First-principles data

| Compound | Symmetry | Method | Result |
|---|---|---|---|
| rhombohedral Y2RuNi3 | R-3m | HSE06 | unit cell volume (hexagonal axes, Z = 3) 281.1 Å³ |
| cubic VCr | Pm-3m | r2SCAN | unit cell volume 25.50 Å³; number of formula units Z 1 |
| orthorhombic Rh5GaSn2 | Pbam | r2SCAN | unit cell volume (16 atoms) 243.0 Å³ |
| rhombohedral Ta13S27 | R3 | r2SCAN+rVV10 | unit cell volume (hexagonal axes, Z = 3) 2494 Å³; volume per atom 20.78 Å³ |
| Sr2Ni2Ru2Si3Ge | C2 | r2SCAN-L | unit cell volume 356.3 Å³; number of atoms in the cell 20; volume per atom 17.82 Å³ |
| tetragonal Pb4Hf3O10 | I4/mmm | MACE-MPA-0 (machine-learned potential) | unit cell volume (Z = 2) 509.4 Å³ |
| monoclinic ordered In0.5Ga0.5Se0.25S0.5Te0.25 | Cm | r2SCAN+D3(BJ) | unit cell volume 430.2 Å³; number of atoms in the cell 16 |
| NbMoSe2S2 | P-6m2 | PBE+D3(BJ) | unit cell volume (12 atoms) 229.7 Å³ |
| tetragonal ThSiTe | I4/mmm | r2SCAN | unit cell volume 322.8 Å³; number of formula units Z 4 |
| orthorhombic NbIrRhPt | Pmmm | vdW-DF3-opt2 | unit cell volume 59.85 Å³; number of atoms in the cell 4; volume per atom 14.96 Å³ |
| hexagonal Ta2NbN3 | P-6 | LDA | unit cell volume (6 atoms) 66.22 Å³ |
| orthorhombic K3Cu3Th2S7 | Cmcm | vdW-DF-cx | unit cell volume (60 atoms) 1378 Å³ |